First-principles data

r2SCAN with HSE06 band edges gives hydrogen in an interstitial position in 27R-silicon carbide (in the growth that favours it most) a formation energy with the Fermi level at midgap of 2.77 eV.
r2SCAN with HSE06 band edges predicts that Li on Cd's site in BiCdS2Br (C2/m) (site 2c at 0 0 0.5, in the growth that favours it most) (remark: further charges may be stable) has a formation energy with the Fermi level at midgap of 0.35 eV.
r2SCAN with HSE06 band edges gives Tb on In's site in stannite CuZn2InS4 (I-42m) (in the growth that favours it most) a formation energy with the Fermi level at midgap of 1.06 eV.
r2SCAN with HSE06 band edges gives hydrogen in an interstitial position in garnet-type Ca₃In₂Si₃O₁₂ (in the growth that favours it most) a formation energy with the Fermi level at midgap of 1.15 eV.
r2SCAN+rVV10 with HSE06 band edges predicts that Li on Mg's site in K2Mg2AsP (P4mm) (in the growth that favours it most) (remark: further charges may be stable) has a formation energy with the Fermi level at midgap of -0.05 eV.
r2SCAN+rVV10 with HSE06 band edges gives a missing cadmium atom in Cd₂ZnSe₃ (Imm2) (in the growth that favours it most) a formation energy with the Fermi level at midgap of 1.60 eV.
r2SCAN+rVV10 with HSE06 band edges predicts that Se on S's site in As2Se2S (C2/m) (in the growth that favours it most) has a formation energy with the Fermi level at midgap of -0.05 eV.
r2SCAN with HSE06 band edges predicts that As on Mg's site in Mg2AsN3 (Cmc21) (in equilibrium with the phases into which the crystal would decompose) (remark: further charges may be stable) has a formation energy with the Fermi level at midgap of 3.42 eV.
r2SCAN+rVV10 with HSE06 band edges predicts that a missing phosphorus atom in Ba₂GeP₂ (P2₁/c) (site 4e at 0.24 0.6 0.66, in the growth that favours it most) (remark: further charges may be stable) has a formation energy with the Fermi level at midgap of 0.59 eV.
r2SCAN+rVV10 with HSE06 band edges gives a missing tellurium atom in CdZn₄Te₄Se (Imm2) (site 4d at 0 0.1 0.28, in the growth that favours it most) a formation energy with the Fermi level at midgap of 2.06 eV.
r2SCAN+rVV10 with HSE06 band edges gives Dy on Cd's site in CdZnSe2 (P-4m2) (in the growth that favours it most) a formation energy with the Fermi level at midgap of 0.75 eV.
r2SCAN+rVV10 with HSE06 band edges predicts that hydrogen in an interstitial position in Ba₂MgBiSb (Cmc2₁) (in the growth that favours it most) has a formation energy with the Fermi level at midgap of 1.14 eV.
r2SCAN+rVV10 with HSE06 band edges predicts that a missing antimony atom in RbSbS₂ (P1̄) (site 2i at 0.31 0.42 0.85, in the growth that favours it most) (remark: further charges may be stable) has a formation energy with the Fermi level at midgap of 0.90 eV.
r2SCAN+rVV10 with HSE06 band edges predicts that antisite bismuth on the indium sublattice in Bi₄In₂S₉ (P3̄c1) (in the growth that favours it most) (remark: further charges may be stable) has a formation energy with the Fermi level at midgap of -0.05 eV.
r2SCAN with HSE06 band edges predicts that P vacancy in Mg2Si2AsP3 (C2) (site 4c at 0.25 0.26 0.71, in the growth that favours it most) (remark: further charges may be stable) has a formation energy with the Fermi level at midgap of 2.69 eV.
r2SCAN+rVV10 with HSE06 band edges predicts that a barium self-interstitial in Ba₂MgBi₂ (Cmc2₁) (in the growth that favours it most) (remark: further charges may be stable) has a formation energy with the Fermi level at midgap of 0.92 eV.
r2SCAN with HSE06 band edges gives holmium incorporated on the cadmium sublattice in Cd₄ZnS₅ (R3m) (site 3a at 0 0 0, in the growth that favours it most) a formation energy with the Fermi level at midgap of 0.24 eV.
r2SCAN+rVV10 with HSE06 band edges predicts that arsenic incorporated on the selenium sublattice in Cu₂MoSe₄ (P4̄2m) (in the growth that favours it most) has a formation energy with the Fermi level at midgap of 1.28 eV.
r2SCAN+rVV10 with HSE06 band edges gives a missing sulfur atom in InSiS₃ (C2/m) (site 4i at 0.43 0 0.74, in the growth that favours it most) (remark: further charges may be stable) a formation energy with the Fermi level at midgap of 1.03 eV.
r2SCAN with HSE06 band edges predicts that a missing oxygen atom in fergusonite yttrium tantalate (C2/c) (site 8f at 0.24 0.47 0.21, in the growth that favours it most) has a formation energy with the Fermi level at midgap of 0.13 eV.
r2SCAN+rVV10 with HSE06 band edges gives a missing tellurium atom in BaY₂Te₄ (Pnma) (site 4c at 0.37 0.25 0.53, in the growth that favours it most) (remark: further charges may be stable) a formation energy with the Fermi level at midgap of 0.77 eV.
r2SCAN with HSE06 band edges gives Pr on Ca's site in Ca3Al2Si3O12 (Ia-3d) (in the growth that favours it most) a formation energy with the Fermi level at midgap of -0.26 eV.
r2SCAN+rVV10 with HSE06 band edges predicts that sulfur incorporated on the selenium sublattice in InSiSe₃ (C2/m) (site 4i at 0.31 0 0.39, in the growth that favours it most) has a formation energy with the Fermi level at midgap of 0.08 eV.
r2SCAN with HSE06 band edges gives interstitial In in In2S3 (I41/amd) (in the growth that favours it most) (remark: further charges may be stable) a formation energy with the Fermi level at midgap of -1.94 eV.